| Compound | Space group | Case | Method | Result |
|---|---|---|---|---|
| AgCu8 | #139 | - | r²SCAN | interband ε2 (0.5 eV) 23; interband ε2 (0.75 eV) 4.9; interband ε2 (1 eV) 1.9; interband ε2 (1.25 eV) 0.90; interband ε2 (1.5 eV) 0.66; interband ε2 (2 eV) 7.1 |
| CaHf2N3 | C2/m | (131) surface | r²SCAN | work function 1.68 eV |